Simulation summary

PET-MAD-S 1.6 (machine-learned potential) predicts that ScPdCuSn in F-43m has a volume of the unit cell (16 atoms) of 269.1 Å³. GGA-PBEsol predicts that Ag2Pd3Zn in P4/mmm has a volume of the unit cell (Z = 1) of 89.59 Å³. r²SCAN gives SrAg2SnS4 in I222 a volume of the unit cell of 384.6 Å³, a number of atoms in the cell of 16 and a volume per atom of 24.04 Å³. r²SCAN gives InGaO3 in R-3 a volume of the unit cell (hexagonal axes) of 333.9 Å³, a number of atoms in the cell of 30 and a volume per atom of 11.13 Å³.